Within r2SCAN+rVV10, CsNaTl2Br8 (space group I-4) is found to have an energy above hull of 47 meV/atom, a cohesive energy of 2.55 eV/atom, a density of 4.65 g/cm³ and a formation energy with spin-orbit coupling of -1.002 eV/atom.

Within r2SCAN+rVV10, Fr$_2$PbTe$_2$ (space group Ibam) is found to have an energy above hull of 0.0 meV/atom, a density of 5.87 g/cm³ and a formation energy with spin-orbit coupling of -0.888 eV/atom.